DFT results

We ran PET-OMAD-S (machine-learned potential) on In5Sn6 [C2/m] (remark: doubtful: it relaxed to a cell whose proportions differ from the given one's by over 8%) and found that its volume of the conventional unit cell is 595.6 Å³, its number of formula units Z is 2 and its volume per atom is 27.07 Å³. When Hf4B3C [Pm-3m] is calculated with DFT-r2SCAN, the cell volume V (8 atoms) is 108.6 Å³. We ran DFT-r2SCAN on Mn3Si2Se6 [P-31c] and found that its conventional cell volume (22 atoms) is 494.6 Å³. When NbMoW [P-3m1] is calculated with DFT-PBE, the volume of the unit cell is 99.19 Å³, the number of formula units Z is 2 and the volume per atom is 16.53 Å³. When HfSi2N4 [Pm] is calculated with DFT-PBEsol, the cell volume V (14 atoms) is 171.1 Å³ and the volume per atom is 12.22 Å³. We ran r2SCAN+rVV10 on In7S10 [R32] and found that its unit cell volume (hexagonal axes) is 2683 Å³ and its number of formula units Z is 6. When IrRhAl4 [C2/m] is calculated with DFT-r2SCAN, the unit cell volume (12 atoms) is 167.6 Å³ and the volume per atom is 13.97 Å³. When Fe3CoSn8 [P422] is calculated with DFT-r2SCAN, the unit cell volume is 231.0 Å³, the number of atoms in the cell is 12 and the volume per atom is 19.25 Å³. We ran r2SCAN+rVV10 on AgGa5Te8 [P-42m] and found that its unit-cell volume (14 atoms) is 430.9 Å³. When SnSbTe3 [R3m] is calculated with DFT-r2SCAN, the unit cell volume (hexagonal axes) is 501.0 Å³ and the number of formula units Z is 3. We ran r2SCAN+U+rVV10 on Cu2Si4O9 [P21/c] and found that its unit cell volume (60 atoms) is 851.4 Å³. We ran PBE+D3(BJ) on WMoSe4 [P-6m2] and found that its volume of the conventional unit cell is 118.4 Å³ and its number of atoms in the cell is 6.